- SrPd2Ga2 (space group I4/mmm, No. 139): r2SCAN cell volume V (10 atoms) 201.9 Å³